{"formula": "Y4GaTeSe2", "sg": "P2/m", "xc": "r2SCAN+rVV10", "conventional cell volume [Å³]": 205.3, "number of atoms in the cell": 8, "volume per atom [Å³]": 25.66}
{"formula": "AgNaO", "sg": "F4̄3m", "xc": "DFT (PBEsol)", "conventional cell volume (Z = 4) [Å³]": 174.9}